Calculated properties

Q: What does HSE06 give for the Pt_i defect in amorphous HfSiO4 (remark: this method missed its lab check; a learned potential made the glass)?
A: The site-to-site standard deviation of the vertical transition level (+3 → +2) relative to the valence band maximum is 0.30 eV, the site-to-site standard deviation of the vertical transition level (+2 → +1) relative to the valence band maximum is 0.84 eV, the site-to-site standard deviation of the vertical transition level (+1 → +2) relative to the valence band maximum is 0.21 eV, the site-to-site standard deviation of the vertical transition level (+1 → 0) relative to the valence band maximum is 0.51 eV, the site-to-site standard deviation of the vertical transition level (0 → +1) relative to the valence band maximum is 0.16 eV and the site-to-site standard deviation of the vertical transition level (-1 → 0) relative to the valence band maximum is 0.57 eV.